Calculated properties

* Hf₆InAl in P4/mmm: r2SCAN zz component of the In electric-field-gradient tensor in its principal axis system 1.37 ×10²¹ V/m², quadrupole asymmetry parameter for indium 0.00, unsigned quadrupole coupling constant (QCC) of In 25.6 MHz, In NQR frequency ν_NQR (highest line) 4.26 MHz, zz component of the Al electric-field-gradient tensor in its principal axis system -0.26 ×10²¹ V/m², quadrupole asymmetry parameter for aluminum 0.00